Calculated properties

According to r2SCAN+rVV10, MgZn₂Sb₂As₄ (C2/m) has a volume of the conventional unit cell (18 atoms) of 401.4 Å³. According to SevenNet-l3i5 (machine-learned potential), AlGaO₃ (R-3) has a volume of the conventional unit cell (hexagonal axes, Z = 6) of 281.7 Å³. According to r²SCAN, Bi₂Co₃O₉ (I23) has a volume of the conventional unit cell of 647.9 Å³, a number of formula units Z of 4 and a volume per atom of 11.57 Å³. According to GGA-PBE, Pb₂Ga₂Te₅ (Cm) has a volume of the conventional unit cell (18 atoms) of 642.6 Å³. At the GFN1-xTB (tight binding) level, β-GaN shows a volume of the conventional unit cell of 103.3 Å³ and a number of atoms in the cell of 8. According to MACE-MPA-0 (machine-learned potential), YSbO₃ (R3m) has a volume of the conventional unit cell (hexagonal axes, Z = 3) of 275.6 Å³ and a volume per atom of 18.38 Å³. At the GGA-PBEsol level, GaAl6P7 (I-4m2) shows a volume of the conventional unit cell of 571.8 Å³ and a number of formula units Z of 2. According to HSE06+D3, Gd2CuO4 (I4/mmm) has a volume of the conventional unit cell (14 atoms) of 173.5 Å³. According to r²SCAN, La₄N (Pm-3m) has a volume of the conventional unit cell (Z = 1) of 145.1 Å³. At the r²SCAN level, hexagonal Laves phase TaCr₂ shows a volume of the conventional unit cell of 164.1 Å³ and a number of formula units Z of 4. At the r2SCAN+rVV10 level, HfMo2O8 (P-31c) shows a volume of the conventional unit cell (66 atoms) of 1001 Å³. At the r²SCAN level, ordered ZnSn₀.₅Ge₀.₅As₂ (Ama2) shows a volume of the conventional unit cell of 769.7 Å³ and a number of atoms in the cell of 32. At the rVV10 level, Ga3B5N6P2 (P3m1) shows a volume of the conventional unit cell (16 atoms) of 221.5 Å³. At the MACE-MPA-0 (machine-learned potential) level, SrCO₃ (Imm2) shows a volume of the conventional unit cell of 142.4 Å³ and a number of atoms in the cell of 10. According to r2SCAN+U, Tl2NpCl6 (P21/c) has a volume of the conventional unit cell of 588.2 Å³ and a number of formula units Z of 2. According to r²SCAN, AlBiS₂ (P2/c) has a volume of the conventional unit cell (8 atoms) of 176.4 Å³.